Calculations on orthorhombic CaAg(001) with a body-centered tetragonal In(101) overlayer with r2SCAN+rVV10 yield a work of separation (WoS) of 1.59 J/m2, a d_min (film–substrate) of 2.80 angstrom and a Φ(In) − Φ(CaAg) of 0.76 eV.

With r2SCAN+rVV10 with HSE06 band edges, we obtain for the hexagonal MoN(11-20)/palmierite-type Ba3P2O8(0001) interface (remark: this method failed a lab check: a barrier's change between two metals on one substrate) an electron Schottky barrier of 2.07 eV and a hole Schottky barrier of 4.98 eV.

With r2SCAN+SOC, we obtain for Ca4N2HCl [R-3m] a ΔH_f of -1.39 eV/atom.

Calculations on La3Ni2Si3 [Cmcm] with r²SCAN yield a shear modulus of 38.6 GPa, an E-modulus of 99.8 GPa, a Poisson's coefficient ν of 0.29, a density of 5.86 g/cc, a modulus of hydrostatic compression of 80.6 GPa and a universal anisotropic index of 0.14.

With r²SCAN, we obtain for an Al4Ba7Ge9(0 1 0) slab [Fmm2] (top layer 2 Ba, then Ge) a work function of 1.81 eV.

With r2SCAN+rVV10, we obtain for Bi2Se2S [Pnma] an energy above hull (E_hull) of 9 meV per atom, a cohesive energy of 3.15 eV/atom, a density of 7.47 g/cc and a ΔE_f with SOC of -0.326 eV/atom.

Calculations on the (0001) surface of MnZr(BO3)2 [R-3] (ending in half a plane of Mn over BO3) with r2SCAN+U yield a surface relaxation Δz of the outer Mn atoms (relative to the slab center, outward positive) of -0.67 angstrom.

Calculations on GdCd4O10B3 [Cm] with GGA-PBEsol yield a ΔH_f of -2.05 eV/atom.

With r2SCAN+rVV10 with HSE06 band edges, we obtain for O on Bi's site in BaMgBiF [P4/nmm] a 0–0 transition energy for hole capture starting from charge state 0 of 1.26 eV, an E_rel (h⁺ capture at q = 0) of 0.45 eV, an average phonon energy ⟨ħω⟩ for hole trapping at a defect of charge 0 of 31 meV, a Huang–Rhys factor S (lower bound, hole capture, q = 0) of 14.8, a classical nonradiative hole-trapping barrier (defect charge 0 before capture) of 0.35 eV and an E_em (radiative h⁺ capture, initial charge 0) of 0.80 eV.

Calculations on La4PN2 [Cmcm] with r²SCAN yield a net magnetization of 0.06 μB per atom.

Calculations on HgLaMg2P3 [P6_3/mmc] (+1.2% uniaxial strain along [11-20]) with GGA-PBEsol (remark: doubtful: differences from other cells or methods may come from unequal k-meshes, smearings or other settings; without LO-TO splitting) yield a top zone-centre optical mode of 391 cm⁻¹.

Calculations on Ag2LiAsSe4 [I-42m] with r2SCAN+rVV10 yield a ΔH_f of -0.31 eV/atom.

With r²SCAN, we obtain for SnCu4BaP2 [P4/mmm] an electron occupation of the 5p subshell per tin atom of 3.1, a normalized first moment of the occupied Sn 5p projected density of states about E_F of -3.19 eV, an electron occupation of the 3p subshell per phosphorus atom of 4.4 and a normalized first moment of the occupied P 3p projected density of states about E_F of -3.28 eV.

Calculations on mobile electrons in ZrCu2TeS2 [C2/m] with r2SCAN + SOC (remark: The undoped crystal's own electrons and holes change the coefficient by 10 μV/K or more up to 10¹⁸ per cm³ at 300 K, up to 10¹⁹ at 600 K and up to 10²⁰ at 900 K, and the second set's often at heavier doping and lower temperature too. Those values, of which some even have their sign reversed, hang on the gap, and on giving electrons and holes the same relaxation time. r2SCAN usually makes a gap too narrow. HSE06 gives these bands a gap of 0.65 eV) yield a Seebeck coefficient S at T = 900 K and doping concentration 1e+18 cm⁻³ of 111 μV K⁻¹, a Seebeck coefficient S at T = 900 K and doping concentration 1e+19 cm⁻³ of 56 μV K⁻¹, a Seebeck coefficient S at T = 900 K and doping concentration 1e+20 cm⁻³ of -187 μV K⁻¹ and a Seebeck coefficient S at T = 900 K and doping concentration 1e+21 cm⁻³ of -72 μV K⁻¹.

With r2SCAN + SOC, we obtain for mobile electrons in Na2GeO3 [Cmc2_1] a maximum PF/τ at room temperature of 2.7 ×10¹⁰ W/(m K² s), a maximum PF/τ at 600 K of 7.6 ×10¹⁰ W/(m K² s) and a maximum PF/τ at 900 K of 14 ×10¹⁰ W/(m K² s).

With HSE06@PBE, we obtain for a 2D slab of SnSe2 a calculated E_g of 1.46 eV.